Calculated properties

When WO3 (tungsten trioxide) [Ima2] is calculated with r2SCAN+U, the unit cell volume is 216.6 Å³ and the number of atoms in the cell is 16.

We ran LDA on WAlN2 [P3m1] and found that its unit cell volume is 43.40 Å³, its number of atoms in the cell is 4 and its volume per atom is 10.85 Å³.